Simulation summary

1. rhombohedral C2MgNiO6 (R-3): r2SCAN Voigt–Reuss–Hill shear modulus 75.85 GPa, Hill-averaged Young's modulus 191.2 GPa, second-order elastic constant C11 294.1 GPa, second-order elastic constant C12 92.60 GPa, second-order elastic constant C13 75.03 GPa, second-order elastic constant C33 170.8 GPa
2. tetragonal AgCuInTe4Tl (I-4): BEEF-vdW Voigt–Reuss–Hill shear modulus 12.50 GPa, Hill-averaged Young's modulus 33.27 GPa, second-order elastic constant C11 43.29 GPa, second-order elastic constant C12 27.27 GPa, second-order elastic constant C13 27.84 GPa, second-order elastic constant C33 41.88 GPa